First-principles data

* La4Si2PSe2 (P-3m1): GGA-PBEsol total magnetic moment per atom 0.0 μ_B/atom